DFT results

Q: What does GGA-PBEsol give for ZnLi2O4 (#141)?
A: The unit-cell volume (Z = 4) is 269.9 Å³.

Q: What does MACE-MPA-0 (machine-learned potential) give for Zr2Ni (I4/mcm)?
A: The unit-cell volume is 224.4 Å³, the number of formula units Z is 4 and the volume per atom is 18.70 Å³.

Task: estimate the vdW-DF-cx result for IrCu2 (P-3m1).
Answer: unit-cell volume 37.87 Å³, number of formula units Z 1 and volume per atom 12.62 Å³

Task: estimate the LDA result for Sn2GeSe2S (#8).
Answer: unit-cell volume 565.4 Å³ and number of formula units Z 4

Q: What does GGA-PBEsol give for NbYGeH (#139)?
A: The unit-cell volume is 249.0 Å³ and the number of atoms in the cell is 16.

Q: What does PET-OMat-S (machine-learned potential) give for BiZnAsSe (#160)?
A: The unit-cell volume (hexagonal axes, 12 atoms) is 367.8 Å³.

Task: estimate the r2SCAN+D3(BJ)-ATM result for YRu3AlSn (P63/mmc).
Answer: unit-cell volume 216.2 Å³ and number of formula units Z 2

Q: What does PET-OMAD-S (machine-learned potential) give for InPS4 (#82)?
A: The unit-cell volume (12 atoms) is 287.8 Å³.

Task: estimate the PET-OMAD-S (machine-learned potential) result for chalcopyrite ZnSiAs2.
Answer: unit-cell volume (Z = 4) 342.2 Å³

Task: estimate the r²SCAN result for Zr2CaBaO6 (#225).
Answer: unit-cell volume 576.2 Å³ and number of formula units Z 4

Task: estimate the r2SCAN+U result for SrPuP2O8 (#12).
Answer: unit-cell volume 341.5 Å³, number of atoms in the cell 24 and volume per atom 14.23 Å³

Task: estimate the r²SCAN result for Sn3In (#194).
Answer: unit-cell volume 214.7 Å³, number of formula units Z 2 and volume per atom 26.83 Å³